Computed values

r²SCAN+U shifted to the HSE06 gap gives GdCrO$_3$ (gadolinium chromite) [Pnma] a real part of the refractive index for E ∥ a at 589 nm of 2.21, a refractive index n$_b$ at 589 nm of 2.18 and an index of refraction along c at a wavelength of 589 nm of 2.20.
r²SCAN predicts that YSc$_7$ intermetallic [Immm] has a fractional change in magnetic moment per fractional change in volume of 0.56 and a bulk modulus (K) of 51.8 GPa.
HSE predicts that a (110) slab of thallium indium fluoride (TlInF$_3$) [C2/m] (8.4 Å film) has a surface electron affinity (EA) of 2.8 eV.
r²SCAN with spin–orbit coupling gives conduction electrons in MgGa$_2$TeO$_6$ [C2/c] a thermopower S with 1e+18 carriers/cm³ at 300 K of -541 uV/K, a thermopower S with 1e+19 carriers/cm³ at 300 K of -343 uV/K, a thermopower S with 1e+20 carriers/cm³ at 300 K of -156 uV/K and a thermopower S with 1e+21 carriers/cm³ at 300 K of -40 uV/K.
PET-OMat-S (machine-learned potential) gives a neutral La self-interstitial (La$_{i}$) in LaAgOSe [P4/nmm] (32-atom cell, from the pure elements) an energy of formation of 2.0 eV.
r²SCAN gives thomsenolite (NaCaAlF$_6$·H$_2$O) a magnitude of e²qQ/h at the Ca site of 0.635 MHz, a highest-frequency Ca NQR line of 0.124 MHz, an electric field gradient V$_{zz}$ at Al of 0.43 ×10²¹ V/m², an EFG asymmetry (Al) of 0.86, a magnitude of e²qQ/h at the Al site of 1.54 MHz and a highest-frequency Al NQR line of 0.416 MHz.
r²SCAN predicts that Ti3Ta3Sn2 [R32] has a plasma frequency ω$_p$ of 3.18 eV, a root mean square (RMS) electron velocity on the Fermi surface of 2.38 ×10⁵ m/s, a bulk resistivity × electron mean free path of 12.8 ×10⁻¹⁶ Ω m², a minimum plasma frequency of 3.13 eV, a Drude plasma energy (maximum over directions) of 3.20 eV and a ρλ product along the best axis of 12.8 ×10⁻¹⁶ Ω m².
HSE06 with spin–orbit coupling predicts that holes in Zn3MoN4 [Pmn21] has a peak τ-scaled power factor σS²/τ at 300 K of 7.4 ×10¹⁰ W/(m K² s), a peak τ-scaled power factor σS²/τ at 600 K of 19 ×10¹⁰ W/(m K² s) and a peak τ-scaled power factor σS²/τ at 900 K of 28 ×10¹⁰ W/(m K² s).
r²SCAN gives Y$_2$ZrCo$_9$ intermetallic [R-3m] an Y 4d contribution to N(E$_F$) in states per eV per Y atom of 0.40, a Zr 4d contribution to N(E$_F$) in states per eV per Zr atom of 0.95 and a Co 3d contribution to N(E$_F$) in states per eV per Co atom of 1.16.
r²SCAN predicts that Y$_8$P$_3$S$_4$ [C2/m] has a density of 4.49 g cm⁻³, an energy above the convex hull of competing phases of 17 meV per atom, an E$_{coh}$ of 5.67 eV atom⁻¹ and a total density of states (TDOS) at E$_F$ of 0.36 per eV per atom.
r²SCAN+D3(BJ) predicts that C$_{18}$H$_{10}$I$_2$O$_2$S$_2$ [P2$_1$/c] has a CBM effective mass of 1.49 mₑ.
r²SCAN with HSE06's shift gives silicon-selenium-sulfur glass (15 at.% Si, 62 at.% Se and 23 at.% S) (remark: a learned potential made the glass) a real part of the refractive index at 1550 nm of 2.271.